Task: estimate the r2SCAN meta-GGA result for rhombohedral strontium stannate (SrSnO3) (space group R-3c).
Answer: unit cell volume (hexagonal axes, Z = 6) 398.0 Å³

Task: estimate the optB86b-vdW result for tetragonal AlRhPt2 (space group P4/mmm).
Answer: unit cell volume (4 atoms) 57.82 Å³

Q: What does rVV10 give for rhombohedral NiMnSTe (space group R3m)?
A: The unit cell volume (hexagonal axes, 12 atoms) is 246.9 Å³ and the volume per atom is 20.57 Å³.

Q: What does DFT (PBEsol) give for tetragonal SnAg2MgSe4 (space group P-42m)?
A: The unit cell volume (Z = 1) is 213.7 Å³.